Computed values

Compound & Space group & Functional & Remark & Result \\
\hline
Pd$_{2}$AgBi & Fm$\bar{3}$m & r²SCAN & metallic, and in good metals electrons carry most of the heat & electronic thermal conductivity from the Wiedemann–Franz law at 300 K 32 W/m-K; bulk/shear modulus ratio 4.97; longitudinal speed of sound 3.55 km s⁻¹; S-wave velocity V$_{S}$ 1.41 km s⁻¹; average sound velocity 1.60 km s⁻¹; Debye temperature 181 K; minimum lattice thermal conductivity κ$_{min}$ 0.51 W/m-K \\
Ca$_{2}$ScAg$_{2}$ & P4/mbm & r²SCAN & - & shear modulus 18.8 GPa; modulus of elasticity 49.6 GPa; Poisson's ratio 0.32; density ρ 4.34 g cm⁻³; hydrostatic bulk modulus 45.4 GPa; universal anisotropy index (5G_V/G$_{R}$ + K$_{V}$/K$_{R}$ − 6) 0.81 \\